Calculated properties

Ti2Fe2Co2InGa (P-4m2) by r2SCAN meta-GGA => rigidity modulus 84.1 GPa, Young modulus 210 GPa, Poisson coefficient 0.25, density 7.88 g/cm^3, modulus of hydrostatic compression 139 GPa, universal elastic anisotropy index 0.46
Ca3AsP2 (P-62m) by r²SCAN+rVV10 => rigidity modulus 34.8 GPa, Young modulus 86.3 GPa, Poisson coefficient 0.24, density 2.89 g/cm^3, modulus of hydrostatic compression 55.5 GPa, universal elastic anisotropy index 0.07
La6IrSe5 (C2/m) by r²SCAN+rVV10 => rigidity modulus 30.4 GPa, Young modulus 79.1 GPa, Poisson coefficient 0.30, density 6.95 g/cm^3, modulus of hydrostatic compression 65.9 GPa
ZnMnCr4Te8 (F-43m) by r²SCAN+rVV10 => rigidity modulus 25.8 GPa, Young modulus 67.6 GPa, Poisson coefficient 0.31, density 6.04 g/cm^3, modulus of hydrostatic compression 59.2 GPa, universal elastic anisotropy index 0.21
Ti2NbAu (P4/mmm) by r2SCAN meta-GGA => rigidity modulus 46.1 GPa, Young modulus 125 GPa, Poisson coefficient 0.36, density 9.42 g/cm^3, modulus of hydrostatic compression 149 GPa, universal elastic anisotropy index 1.2
CuInTiS3 (P21/m) by r2SCAN meta-GGA => rigidity modulus 22.3 GPa, Young modulus 56.1 GPa, Poisson coefficient 0.26, density 4.42 g/cm^3, modulus of hydrostatic compression 35.3 GPa, universal elastic anisotropy index 2.0
FeZr4Ru3Te4 (P-43m) by r²SCAN+rVV10 => rigidity modulus 71 GPa, Young modulus 185 GPa
MnRh2Ga4 (P4/mmm) by r2SCAN meta-GGA => rigidity modulus 41.8 GPa, Young modulus 114 GPa, Poisson coefficient 0.37, density 8.57 g/cm^3, modulus of hydrostatic compression 143 GPa, universal elastic anisotropy index 5.0